According to PET-OMat-S (machine-learned potential), NiPtV₆ (Pm-3, no. 200) has a conventional cell volume (Z = 1) of 106.9 Å³. According to GFN1-xTB (tight binding), Sn3Ge3Si2 (R3m) has a conventional cell volume (hexagonal axes) of 643.0 Å³ and a number of atoms in the cell of 24. At the DFT-r2SCAN level, Hf₂NbSb (P4/mmm, no. 123) shows a conventional cell volume of 82.51 Å³ and a number of atoms in the cell of 4. At the r2SCAN+U level, CuF₆NiZn (P4₂nm, no. 102) shows a conventional cell volume of 202.3 Å³ and a number of formula units Z of 2.